First-principles data

formula  space group  method  result
LiCd3  P63/mmc  DFT-PBE  volume of the conventional unit cell (Z = 2) 160.8 Å³; volume per atom 20.11 Å³
Sc4Rh7As6  Im-3m  DFT-r2SCAN  cell volume V (34 atoms) 539.6 Å³
Cd3SSe2  Cc  Stillinger-Weber (force field)  unit cell volume (24 atoms) 640.9 Å³
Ti2MoNbRu4  P4/mmm  MACE-MPA-0 (machine-learned potential)  unit-cell volume 120.3 Å³; number of atoms in the cell 8; volume per atom 15.04 Å³
ZnGeP2  Fdd2  DFT-HSE06  volume of the unit cell 642.1 Å³; number of formula units Z 8
MgNb2C  R-3m  PET-MAD-S 1.6 (machine-learned potential)  unit cell volume (hexagonal axes, Z = 3) 185.0 Å³
Hf2NbZr3Zn6  Cmm2  SevenNet-0 (machine-learned potential)  volume of the unit cell 442.9 Å³; number of formula units Z 2
SnGeO4  I41md  PET-OMAD-S (machine-learned potential)  volume of the conventional unit cell 259.5 Å³; number of atoms in the cell 24
Ba2TaS2Se2  I4/mmm  PET-OMat-S (machine-learned potential)  cell volume V 387.6 Å³; number of formula units Z 2
ZrSnS2Se2  Pm  r2SCAN+D3(BJ)  unit cell volume 148.2 Å³; number of formula units Z 1; volume per atom 24.71 Å³
InGaSb2  P3m1  DFT-PBEsol  unit cell volume (4 atoms) 126.3 Å³
IrPtSi  F-43m  revTPSS  volume of the conventional unit cell (Z = 4) 177.4 Å³